Compound & Functional & Metalens zone efficiency at 532 nm [%] \\
\hline
zinc-blende YN & Meep, on r2SCAN with the gap of HSE06 & 63 \\